Formula; Space group; Theory; Result
AgHfSi2O7; C2; r2SCAN meta-GGA; site-averaged Ag spin moment (incl. induced contributions) 1 Bohr magnetons
Ba₂MnHfTe₅; Cmc2₁; r2SCAN meta-GGA; site-averaged Mn spin moment (incl. induced contributions) 4.92 Bohr magnetons